DFT results

Calculations on BaAg2SiTe2Se2 (C2) with r2SCAN+rVV10 and r2SCAN (remark: signs depend on the cell's orientation) yield a piezoelectric matrix element e34 (stress-charge form) of -0.04 C m⁻² and a piezoelectric matrix element e36 (stress-charge form) of -0.30 C m⁻².
Calculations on NH4V(NH3)O(PO4) (P21) with r2SCAN+U+rVV10 and HSE06 (remark: signs depend on the cell's orientation) yield a piezoelectric matrix element e14 (stress-charge form) of -0.06 C m⁻², a piezoelectric matrix element e16 (stress-charge form) of 0.17 C m⁻², a piezoelectric matrix element e21 (stress-charge form) of 0.26 C m⁻², a piezoelectric matrix element e22 (stress-charge form) of 0.15 C m⁻², a piezoelectric matrix element e23 (stress-charge form) of 0.13 C m⁻² and a piezoelectric matrix element e25 (stress-charge form) of 0.00 C m⁻².